First-principles data

PET-OMat-S (machine-learned potential) predicts that MnFeCo<sub>3</sub>Pd<sub>3</sub> in P4mm has a unit cell volume of 104.6 Å³ and a number of atoms in the cell of 8.
MACE-MPA-0 (machine-learned potential) gives NbZr<sub>3</sub>Ga<sub>2</sub> in Fmm2 a volume of the unit cell of 468.2 Å³ and a number of formula units Z of 4.
DFT (PBEsol) gives Ni<sub>15</sub>Al<sub>4</sub>Ge in P4/mmm a unit cell volume (20 atoms) of 218.2 Å³.
r²SCAN+rVV10 predicts that SnSbBr in P3m1 has a unit-cell volume (3 atoms) of 96.67 Å³.
HSE06 hybrid DFT predicts that PtAu in Pmmn has a unit cell volume of 65.18 Å³, a number of formula units Z of 2 and a volume per atom of 16.30 Å³.
DFT (PBEsol) predicts that TiIr in Cmcm has a volume of the conventional unit cell of 233.4 Å³ and a number of formula units Z of 8.
PBE+D3(BJ) predicts that Mo<sub>3</sub>NbS<sub>4</sub>Se<sub>4</sub> in P3m1 has a unit cell volume of 225.4 Å³, a number of formula units Z of 1 and a volume per atom of 18.78 Å³.
r2SCAN meta-GGA predicts that Al<sub>8</sub>N<sub>2</sub>P<sub>4</sub>SbAs in Fmm2 has a conventional cell volume of 1181 Å³, a number of formula units Z of 4 and a volume per atom of 18.46 Å³.
r²SCANh gives LaRhTe in P6<sub>3</sub>/mmc a unit cell volume of 146.5 Å³ and a number of atoms in the cell of 6.
DFT (PBEsol) gives YScGaN<sub>3</sub> in Cmmm a unit cell volume of 285.9 Å³ and a number of formula units Z of 4.
DFT-LDA predicts that YTi2InC in P4/mmm has a unit cell volume of 84.79 Å³ and a number of formula units Z of 1.
r²SCAN+rVV10 predicts that RhZrSbSe<sub>5</sub> in Pm has a cell volume V of 1842 Å³ and a number of atoms in the cell of 80.
r2SCAN meta-GGA predicts that LuScAl<sub>2</sub>O<sub>6</sub> in Pmc2<sub>1</sub> has a conventional cell volume of 192.2 Å³ and a number of formula units Z of 2.
GFN1-xTB (tight binding) gives B<sub>2</sub>PN in I-42d a cell volume of 138.9 Å³ and a number of atoms in the cell of 16.
DFT (PBEsol) gives SnGeSi in Pmm2 a volume of the unit cell (Z = 4) of 304.3 Å³.
AM05 gives fluorite TiO2 in Fm-3m a unit-cell volume of 108.9 Å³ and a number of formula units Z of 4.